tetragonal RaSrLuTaO6 (I-4) by r2SCAN meta-GGA => magnetic moment 0.00 μB per formula unit
spinel LiCrGeO4 (Imma) by r²SCAN+U => magnetic moment 0.00 μB per formula unit
tetragonal TlAgMoS4 (I-4) by r²SCAN+rVV10 => magnetic moment 0.00 μB per formula unit
EuY2O4 (Fd-3m) by r2SCAN meta-GGA => magnetic moment 0.00 μB per formula unit